First-principles data

| Crystal | Space group | Method | Direct-transition absorption coefficient α(589 nm) [per μm] | Ideal solar conversion efficiency of a 0.5 micron thick PV cell without phonon-assisted absorption [%] |
|---|---|---|---|---|
| LiRa2AtO6 | Fm-3m, #225 | r²SCAN shifted to the HSE06 gap | 0.00 | 6.9 |
| Ba2BiRuO6 | Fm-3m | r²SCAN shifted to the HSE06 gap | 2.5 | 25.6 |
| LiYAuGa | F-43m, #216 | r²SCAN shifted to the HSE06 gap | 65 | 4.7 |